{"compound": "intermetallic Ti6CrMn3Ir2", "space_group": "Amm2", "method": "r2SCAN", "mean Ir–neighbor distance (8 nearest neighbors) [Å]": 2.635}